When InGaN2 (space group #33) is calculated with r2SCAN, the unit cell volume is 213.0 Å³, the number of formula units Z is 4 and the volume per atom is 13.31 Å³.
When Be2GaO2(BO3) (space group #74) is calculated with r2SCAN, the volume of the conventional unit cell is 291.6 Å³ and the number of atoms in the cell is 36.
We ran rMS-RPBEl on ZnCdCu4O6 (space group Pmm2) and found that its unit cell volume (12 atoms) is 138.2 Å³.
We ran r2SCAN on Li2V8Au3H7 (space group #119) and found that its volume of the unit cell (Z = 2) is 407.6 Å³.
When C6H6N2OTe2 (space group #4) is calculated with rVV10, the unit cell volume is 417.7 Å³ and the number of formula units Z is 2.
We ran r²SCAN+SOC on BaCaAu2Ag2 (space group #164) and found that its unit-cell volume (6 atoms) is 153.4 Å³.
We ran PBE on WS3 (space group #191) and found that its volume of the unit cell (12 atoms) is 333.8 Å³.
When RbNbB2O6 (space group Pmn21) is calculated with r2SCAN, the volume of the unit cell (20 atoms) is 281.4 Å³ and the volume per atom is 14.07 Å³.